First-principles data

MgTiPd4 in No. 65 by r²SCAN+SOC → unit cell volume (12 atoms) 183.3 Å³
AgRhS2 in R-3m by SOGGA → unit cell volume (hexagonal axes, Z = 3) 222.3 Å³, volume per atom 18.52 Å³
CsHgCl3 in No. 123 by r²SCAN+rVV10 → unit cell volume 148.0 Å³, number of atoms in the cell 5, volume per atom 29.60 Å³
In4P3N in No. 215 by PBE → unit cell volume 187.7 Å³, number of atoms in the cell 8, volume per atom 23.46 Å³
Pb6SnO8 in No. 225 by LDA → unit cell volume (60 atoms) 1048 Å³, volume per atom 17.47 Å³
Y8RuCu2 in No. 12 by PBEsol → unit cell volume 541.8 Å³, number of atoms in the cell 22
ordered Hg0.25Zn0.75S0.25Te0.75 in No. 156 by r²SCAN → unit cell volume 222.9 Å³, number of atoms in the cell 8
In3S4 in No. 227 by PBEsol → unit cell volume (Z = 8) 1328 Å³, volume per atom 23.71 Å³
UCoAs2 in No. 129 by r²SCAN → unit cell volume 145.0 Å³, number of atoms in the cell 8, volume per atom 18.12 Å³
CsScO2 in No. 129 by r²SCAN → unit cell volume (8 atoms) 154.8 Å³, volume per atom 19.35 Å³
Sr2SnGe2 in No. 10 by PET-OMat-S (machine-learned potential) → unit cell volume (Z = 1) 144.0 Å³, volume per atom 28.80 Å³
CaLa2NbO6 in No. 14 by MACE-MPA-0 (machine-learned potential) → unit cell volume (20 atoms) 288.8 Å³
Na3Mg2F7 in No. 139 by r²SCAN+rVV10 → unit cell volume 287.0 Å³, number of formula units Z 2
SiCl4 in No. 121 by SCAN+rVV10 → unit cell volume 272.2 Å³, number of atoms in the cell 10, volume per atom 27.22 Å³
In6WO12 in No. 148 by PET-MAD-S 1.6 (machine-learned potential) → unit cell volume (hexagonal axes) 702.3 Å³, number of formula units Z 3
CaCu4As2 in No. 166 by r²SCAN → unit cell volume (hexagonal axes, 21 atoms) 332.2 Å³
Ti2Zn3Ga in No. 25 by r²SCAN → unit cell volume 89.82 Å³, number of atoms in the cell 6
hexagonal CdTe by r²SCAN → unit cell volume (4 atoms) 141.1 Å³, volume per atom 35.29 Å³
La2Zn3Ge6 in No. 63 by r²SCAN → unit cell volume 897.6 Å³, number of formula units Z 4
NiSi2 in No. 225 by PBEsol → unit cell volume (Z = 4) 157.4 Å³
calcite-type LuBO3 by HSE06 → unit cell volume (hexagonal axes) 341.1 Å³, number of formula units Z 6, volume per atom 11.37 Å³
2H-SiC in No. 186 by PW91 → unit cell volume (Z = 2) 42.07 Å³
TlPbI3 in No. 63 by SCAN → unit cell volume 830.8 Å³, number of atoms in the cell 20, volume per atom 41.54 Å³
fergusonite LaNbO4 in No. 15 by r²SCAN → unit cell volume (Z = 4) 334.3 Å³